Calculated properties

* Ga2Al4As3Sb3 (space group P3m1): PBEsol volume of the unit cell (Z = 1) 312.3 Å³, volume per atom 26.03 Å³
* CaSe3 (space group Aea2): LDA volume of the unit cell (16 atoms) 382.0 Å³